DFT results

* BaSn₂Sb₂ (R3̄m): r2SCAN+rVV10 real dielectric function ε_1(633 nm) 21, imaginary part of the dielectric function at 633 nm 11
* PrNi₄Cd (F4̄3m): r²SCAN real dielectric function ε_1(633 nm) -9.5, imaginary part of the dielectric function at 633 nm 22
* As₃P (Cmcm): r²SCAN real dielectric function ε_1(633 nm) 6.3, imaginary part of the dielectric function at 633 nm 22
* Sr₃Mg₇Pd₄ (C2/m): r²SCAN real dielectric function ε_1(633 nm) -14, imaginary part of the dielectric function at 633 nm 10
* Sr4InP (P4/mmm): r²SCAN real dielectric function ε_1(633 nm) 6.0, imaginary part of the dielectric function at 633 nm 5.7
* Y₂Rh₂Sb (Immm): r²SCAN real dielectric function ε_1(633 nm) 8.1, imaginary part of the dielectric function at 633 nm 14
* YZr₂Cu₄Si₄ (Immm): r²SCAN real dielectric function ε_1(633 nm) 6.8, imaginary part of the dielectric function at 633 nm 23
* Ti₂RuIr (P4/mmm): r²SCAN real dielectric function ε_1(633 nm) 18, imaginary part of the dielectric function at 633 nm 27